At the DFT (LDA) level, BaLu₂O₄ in Fd3̄m, #227 shows a unit-cell volume of 893.8 Å³, a number of formula units Z of 8 and a volume per atom of 15.96 Å³. At the DFT-r2SCAN level, LuCl₂ in P4₂/mnm, #136 shows a cell volume (6 atoms) of 152.9 Å³. According to PET-OMAD-S (machine-learned potential), CaScAuSe₃ in P2₁/m, #11 has a volume of the unit cell of 262.1 Å³, a number of formula units Z of 2 and a volume per atom of 21.84 Å³. According to r2SCAN+rVV10, BaMg₂In₂ in I4/mmm, #139 has a unit cell volume of 294.8 Å³ and a number of atoms in the cell of 10. According to SCAN, TiGeO4 in Cmmm has a volume of the unit cell of 118.8 Å³ and a number of atoms in the cell of 12. According to r2SCAN+rVV10, C16H24B2P2 in P-1 has a unit-cell volume of 407.9 Å³ and a number of formula units Z of 1. According to PET-OMat-S (machine-learned potential), Ga₃AlN₃P in P3m1, #156 has a conventional cell volume (8 atoms) of 108.7 Å³. According to r2SCAN+rVV10, YFeH₄ in Cmcm, #63 has a unit cell volume (24 atoms) of 193.4 Å³. At the DFT-r2SCAN level, SrGaAlSiO₆ in P2₁/c, #14 shows a cell volume V (Z = 4) of 454.0 Å³. According to DFT-r2SCAN, Ba₅Tl₂In₃Pb in P6̄m2, #187 has a unit cell volume (11 atoms) of 403.7 Å³. According to DFT-r2SCAN, Tm2Ag4Zn3 in Fmmm has a volume of the conventional unit cell (36 atoms) of 648.4 Å³. At the DFT-PBEsol level, Cd₅Mg₃Se₄Te₄ in R3m, #160 shows a unit cell volume (hexagonal axes) of 1464 Å³ and a number of atoms in the cell of 48. At the DFT-HSE06 level, B2 ScIr in Pm-3m shows a cell volume of 32.94 Å³ and a number of formula units Z of 1. At the r2SCAN+U level, CrF2 in P21/c shows a unit cell volume (Z = 2) of 78.36 Å³. At the DFT-PBEsol level, GaTa4Se8 in F-43m shows a unit cell volume of 1107 Å³ and a number of atoms in the cell of 52. According to DFT-r2SCAN, Ag5AuZn4 in C2 has a unit cell volume of 317.9 Å³ and a number of atoms in the cell of 20.